Computed values

Sr3SF3 (space group R-3)
functional: r2SCAN
shear modulus: 30.0 GPa
Young's modulus: 75.5 GPa
Poisson ratio: 0.26
ρ: 3.79 g/cm³
bulk modulus (K): 51.6 GPa
universal anisotropy: 0.04

LaNiRuB₂ (space group I-4m2, #119)
functional: r2SCAN
shear modulus: 76.4 GPa
Young's modulus: 192 GPa
Poisson ratio: 0.26
ρ: 7.36 g/cm³
bulk modulus (K): 128 GPa
universal anisotropy: 0.66

BaPrCuS₃ (space group Cmcm, #63)
functional: r²SCAN+rVV10
shear modulus: 23 GPa
Young's modulus: 60 GPa

Ir₃Pt (space group P4/mmm, #123)
functional: r2SCAN
shear modulus: 180 GPa
Young's modulus: 460 GPa
Poisson ratio: 0.28
ρ: 22.1 g/cm³
bulk modulus (K): 346 GPa
universal anisotropy: 0.12

Ag₂SbTe₃ (space group Immm, #71)
functional: r²SCAN+rVV10
shear modulus: 23.2 GPa
Young's modulus: 61.9 GPa
Poisson ratio: 0.33
ρ: 7.55 g/cm³
bulk modulus (K): 62.1 GPa
universal anisotropy: 0.94

In₄(C₄H₁₀S)F₁₂·H₂O (space group P1, #1)
functional: r2SCAN
shear modulus: 19 GPa
Young's modulus: 50 GPa

La₄Pd₃Pt (space group Pmm2, #25)
functional: r2SCAN
shear modulus: 19.2 GPa
Young's modulus: 53.1 GPa
Poisson ratio: 0.38
ρ: 8.70 g/cm³
bulk modulus (K): 74.6 GPa
universal anisotropy: 0.59

Gd3N2S (space group P-3m1)
functional: r2SCAN
shear modulus: 87 GPa
Young's modulus: 214 GPa

La₂InTe (space group P4/mmm, #123)
functional: r²SCAN+rVV10
shear modulus: 26 GPa
Young's modulus: 66 GPa

face-centered cubic Al
functional: r2SCAN
shear modulus: 43.4 GPa
Young's modulus: 113 GPa
Poisson ratio: 0.30
ρ: 2.82 g/cm³
bulk modulus (K): 93.5 GPa
universal anisotropy: 0.06
expt.: shear modulus = 26 GPa (typical value), Young's modulus = 72 GPa (fcc, 298 K), Poisson's ratio = 0.33 (fcc), density = 2.6989 g/cm³ (293 K, 99.996% purity), bulk modulus = 75 GPa (adiabatic)

La₂O₂(O₂) (space group P3₁21, #152)
functional: r2SCAN
shear modulus: 51 GPa
Young's modulus: 136 GPa

Cs₂HgSe₂ (space group Pbam, #55)
functional: r²SCAN+rVV10
shear modulus: 7 GPa
Young's modulus: 18 GPa